| Crystal | Case | Theory | Remark | Result |
|---|---|---|---|---|
| orthorhombic barium digermanide | Ga_{Ge} center, 4c site at fractional coordinates (0.42, 0.25, 0.59), growth optimized for forming this defect | r2SCAN with HSE06 band edges | - | ΔEf(q = 0) with the Fermi energy at the VBM 0.82 eV; ΔEf(q = -1) with the Fermi energy at the VBM 1.08 eV |
| orthorhombic perovskite barium titanate | V_{Ba} center, under the most favorable growth conditions for the defect | r2SCAN with HSE06 band edges | By its imaginary polar vibration the perfect crystal would distort at 0 K, and these numbers are for the undistorted form | ΔEf(q = +2) with the Fermi energy at the VBM 2.32 eV; ΔEf(q = +1) with the Fermi energy at the VBM 3.05 eV; ΔEf(q = -2) with the Fermi energy at the VBM 5.50 eV |